Ca2FeAl2Si4BO16 (space group P-1, #2) / r2SCAN+U / number of 3d electrons per iron atom in filled states: 5.6 / Fe 3d-band center vs. VBM (occupied states): -7.11 eV / number of 3p electrons per aluminum atom in filled states: 0.7 / Al 3p-band center vs. VBM (occupied states): -4.74 eV / number of 3p electrons per silicon atom in filled states: 0.9 / Si 3p-band center vs. VBM (occupied states): -5.65 eV